Simulation summary

According to DFT (r2SCAN), WRh3Zn2 (space group P4/mmm, tetragonal) has a volume of the unit cell (Z = 1) of 82.50 Å³. At the DFT (PBEsol) level, ScGeSe2I (space group I-4m2, tetragonal) shows a cell volume V (10 atoms) of 293.7 Å³ and a volume per atom of 29.37 Å³. According to DFT (r2SCAN), Cs4NiO4 (space group C2/m) has a volume of the conventional unit cell of 422.3 Å³ and a number of formula units Z of 2. At the DFT (r2SCAN) level, CoNi2Ag3Pt6 (space group Pm) (remark: doubtful) shows a unit cell volume of 179.2 Å³ and a number of atoms in the cell of 12.